Calculated properties

With DFT (LDA), we obtain for PbHg<sub>2</sub>ZnTe<sub>4</sub> (space group No. 160) a unit cell volume (hexagonal axes, 24 atoms) of 831.4 Å³ and a volume per atom of 34.64 Å³.
Calculations on ZrCo<sub>4</sub>Al<sub>8</sub> (space group No. 139) with DFT-PBE yield a unit cell volume of 361.9 Å³ and a number of formula units Z of 2.
Calculations on Ag2InGa4 (space group C2/m) with DFT-PBEsol yield a unit cell volume of 265.3 Å³ and a number of atoms in the cell of 14.
Calculations on Al<sub>3</sub>NbO<sub>6</sub> (space group No. 194) with r2SCAN+rVV10 yield a unit cell volume of 190.8 Å³ and a number of atoms in the cell of 20.
Calculations on Co<sub>2</sub>Be<sub>9</sub>Si (space group No. 115) with DFT (r2SCAN) yield a unit cell volume of 96.72 Å³, a number of atoms in the cell of 12 and a volume per atom of 8.060 Å³.
Calculations on Sr6AgIn3 (space group P21/m) with DFT (r2SCAN) yield a unit cell volume (20 atoms) of 709.6 Å³.
Calculations on Co3Pb2S2 (space group R-3m) with AM05 yield a unit cell volume (hexagonal axes, 21 atoms) of 343.2 Å³.
With PET-MAD-S 1.6 (machine-learned potential), we obtain for CsCl-type ScCu a unit cell volume (Z = 1) of 34.11 Å³ and a volume per atom of 17.05 Å³.
Calculations on Sc<sub>2</sub>Sb (space group No. 129) with DFT (r2SCAN) yield a unit cell volume of 139.3 Å³, a number of atoms in the cell of 6 and a volume per atom of 23.21 Å³.
Calculations on CoSn4 (space group P4/nbm) with PET-MAD-S 1.6 (machine-learned potential) yield a unit cell volume (10 atoms) of 227.1 Å³.
With PET-OMat-S (machine-learned potential), we obtain for WP (space group No. 109) a unit cell volume of 117.4 Å³ and a number of formula units Z of 4.
Calculations on Bi<sub>2</sub>S (space group No. 164) with vdW-DF-cx yield a unit cell volume (12 atoms) of 350.3 Å³.
With rVV10, we obtain for Hf<sub>2</sub>SnS<sub>4</sub>Se<sub>2</sub> (space group No. 164) a unit cell volume of 218.5 Å³ and a number of formula units Z of 1.
Calculations on Fe2Pt2PdNi (space group Cm) with DFT-PBEsol yield a unit cell volume (Z = 2) of 158.2 Å³.
Calculations on Hf<sub>2</sub>BC (space group No. 38) with DFT-PBEsol yield a unit cell volume of 95.34 Å³, a number of formula units Z of 2 and a volume per atom of 11.92 Å³.
Calculations on Ga<sub>3</sub>Al<sub>2</sub>N<sub>4</sub>As (space group No. 8) with SevenNet-l3i5 (machine-learned potential) yield a unit cell volume (20 atoms) of 260.0 Å³.